First-principles data

PBEsol+DMFT gives Ti<sub>3</sub>VS<sub>3</sub>Se<sub>5</sub> [P3m1] (+3% uniaxial deformation along [1-100], cell otherwise fixed) a largest local d moment surviving at long times in the paramagnet of 0.687 Bohr magnetons, an instantaneous d-shell moment (maximum over sites) of 1.890 Bohr magnetons and a ratio of the quasiparticle effective mass to the band mass of 1.644.
r²SCAN gives La<sub>8</sub>CoCu<sub>2</sub> [C2/m] an average Bader volume of La of 29.5 Å^3, an average Bader volume of Co of 30.1 Å^3 and an average Bader volume of Cu of 28.6 Å^3.
r²SCAN+rVV10 with HSE06 band edges gives the cubic C(100)/cubic RuGe(100) heterointerface a valence band offset ΔE<sub>v</sub> (positive if lower in RuGe) of -0.16 eV and a conduction band offset ΔE<sub>c</sub> (positive if lower in RuGe) of 4.59 eV.
r²SCAN gives the N<sub>Si</sub> defect in diamond cubic Si [Fd-3m] a transition level ε(1+/0) measured from the VBM of 0.17 eV and an acceptor ionization energy (0/1-) of 0.68 eV. Experiment gives Si (Fd-3m) a defect level below the conduction band of 0.045 eV (for N, donor, electrical).
r²SCAN+rVV10 predicts that Sc<sub>2</sub>MnCo<sub>3</sub> (10-11) [P6<sub>3</sub>/mmc] has a surface formation energy of 2.27 J m-2.
r²SCAN gives Ba4SrB3N6 [Im-3m] an ε′(633 nm) of 3.1 and an imaginary part of the dielectric function at 633 nm of 1.5.
PBEsol predicts that TiAu<sub>4</sub> [C2/m] has a softest optical mode frequency at q = 0 (negative if unstable) of 73.36 cm-1.
PET-MAD-S 1.6 (machine-learned potential) predicts that FrTl<sub>2</sub>TaO<sub>4</sub> [I-42m] has a softest optical mode frequency at q = 0 (negative if unstable) of 39.20 cm-1.
r²SCAN predicts that LaNi<sub>3</sub>Ge<sub>3</sub> [C2/m] has a ρ<sub>calc</sub> of 7.82 g/cm^3, a formation energy with respect to competing phases of 46 meV/atom, an E<sub>coh</sub> of 4.75 eV/atom and a total DOS at the Fermi energy of 0.52 per eV per atom.
HSE06 + SOC gives Zr2FePtSb2 [I-42d] an intrinsic Seebeck coefficient at 900 K of 34 μV K⁻¹.
r²SCAN+rVV10 gives Fm-3m HfN(100) on I-43d Bi4Ge3O12(100) (remark: this method failed a lab check: work of separation) an interfacial work of separation of 2.32 J m-2.
r²SCAN gives CeNiGa6 [P4/mmm] a mean Bader effective charge Q<sub>B</sub> of Ce of 1.41 e, a mean Bader effective charge Q<sub>B</sub> of Ni of -0.58 e and a mean Bader effective charge Q<sub>B</sub> of Ga of -0.14 e.
PBEsol predicts that Cu<sub>2</sub>HgCl<sub>2</sub>Br<sub>2</sub> [C2] has a calculated E<sub>g</sub> (direct) of 0.145 eV.
r²SCAN predicts that Nb<sub>2</sub>VZn [P4/mmm] has an imaginary part of the dielectric constant due to interband transitions at 0.5 eV of 46, an imaginary part of the dielectric constant due to interband transitions at 0.75 eV of 47, an imaginary part of the dielectric constant due to interband transitions at 1 eV of 44, an imaginary part of the dielectric constant due to interband transitions at 1.25 eV of 36, an imaginary part of the dielectric constant due to interband transitions at 1.5 eV of 35 and an imaginary part of the dielectric constant due to interband transitions at 2 eV of 27.
HSE06 gives Ge<sub>3</sub>As<sub>2</sub>P [C2/m] a calculated E<sub>g</sub> (1L) of 2.22 eV.
PET-MAD-S 1.6 (machine-learned potential) predicts that Ag<sub>2</sub>Pt<sub>5</sub> [I4/mmm] has a bulk modulus B<sub>0</sub> of 166 GPa.
r²SCAN gives VTeS [P2/m] (no spin) an electronic density of states near the Fermi level (within about 0.4 eV) of 0.625 states/eV per atom.
r²SCAN gives ZnIn<sub>2</sub>F<sub>4</sub> [I4/mmm] a hole effective mass in the ab plane of 0.96 m0 and a c-axis hole effective mass of 5.3 m0.
r²SCAN gives Nb<sub>3</sub>Rh [P4/mmm] a ρ<sub>calc</sub> of 9.37 g/cm^3, a formation energy with respect to competing phases of 99 meV/atom, an E<sub>coh</sub> of 6.40 eV/atom and a total DOS at the Fermi energy of 0.74 per eV per atom.
r²SCAN+rVV10 predicts that Hg<sub>3</sub>Se<sub>2</sub>S [Cc] has an average volume per atom of 27.8 A^3/atom.
r²SCAN gives the (100) surface of NaTbO2 [I41/amd] a surface formation energy of 0.83 J m-2.
r²SCAN predicts that Mn2CrGe [F-43m] has a germanium 4p occupation number per atom of 3.6 and a mean energy of the filled germanium 4p states measured from the Fermi level of -4.01 eV.
r²SCAN predicts that Fr2KYI6 [Fm-3m] has an E<sub>f</sub> of -1.86 eV/atom.
r²SCAN+rVV10 gives C<sub>14</sub>H<sub>18</sub>N<sub>12</sub>O<sub>8</sub>Zn [P-1] a band-gap shift per unit pressure of -38.2 meV/GPa, a calculated band gap volume deformation potential of 0.49 eV, a calculated logarithmic volume derivative of the minimum direct bandgap of 0.41 eV and a K of 12.9 GPa.
r²SCAN gives BaYBS4 [P21/m] (remark: elastically unstable) a C44 of 29.5 GPa, a C55 of 27.5 GPa, a C66 of -9.3 GPa, a C15 of -23.1 GPa, a C25 of 0.9 GPa and a C35 of 0.4 GPa.
r²SCAN predicts that La<sub>2</sub>In<sub>3</sub>Ga [Fmmm] has a reflection dip wavelength λ<sub>dip</sub> of 520 nm and a reflectivity at the bottom of the spectral dip of 42 %.
r²SCAN+rVV10 with HSE06 band edges gives the Sr<sub>Ag</sub> defect in AgInSeS [Cc] (at the allowed chemical potentials that minimize its formation energy) a formation energy with the Fermi level at midgap of 1.06 eV.
r²SCAN predicts that Ca<sub>2</sub>ZnAs<sub>2</sub> [Cmc2<sub>1</sub>] (remark: signs depend on the cell's orientation) has a 33 component of the linear electro-optic tensor r of 1.08 pm/V, a 23 component of the linear electro-optic tensor r of 0.72 pm/V, a 51 component of the linear electro-optic tensor r of -0.26 pm/V, a 13 component of the linear electro-optic tensor r of 0.20 pm/V and a 42 component of the linear electro-optic tensor r of -0.15 pm/V.
r²SCAN gives LaS on Ge(111) a γ<sub>int</sub> of 0.49 J m-2.
r²SCAN predicts that Hf<sub>2</sub>TiNi<sub>2</sub>Pd<sub>2</sub>As<sub>4</sub> [Pm] has a mean on-site interatomic force constant (IFC) for Hf of 163 N/m, a mean on-site interatomic force constant (IFC) for Ti of 140 N/m, a mean on-site interatomic force constant (IFC) for Ni of 131 N/m, a mean on-site interatomic force constant (IFC) for Pd of 117 N/m and a mean on-site interatomic force constant (IFC) for As of 176 N/m.
r²SCAN predicts that NaCaIrH<sub>6</sub> [F-43m] has a band-gap shift per unit pressure of 17.7 meV/GPa, a calculated band gap volume deformation potential of -0.83 eV, a calculated logarithmic volume derivative of the minimum direct bandgap of -0.88 eV and a K of 47.1 GPa.
r²SCAN+rVV10 predicts that Y<sub>3</sub>SBr<sub>7</sub> [P3m1] has an electron DOS mass m<sub>de</sub> of 2.6 m0, an effective conduction band density of states (300 K) of 1.1e+20 cm^-3, an energy separation between the two lowest conduction bands of 0.00 eV, a hole mass of 2.0 m0, an effective hole mass for density of states calculations of 3.6 m0 and a hole effective density of states (Nv) at 300 K of 1.7e+20 cm^-3.